Q: What does HSE06+D3(BJ) give for alpha-TiBr3?
A: The unit-cell volume (hexagonal axes, 24 atoms) is 653.1 Å³.

Q: What does PET-OMat-S (machine-learned potential) give for Cr3Al4 (I4/mmm)?
A: The unit cell volume (14 atoms) is 190.1 Å³ and the volume per atom is 13.58 Å³.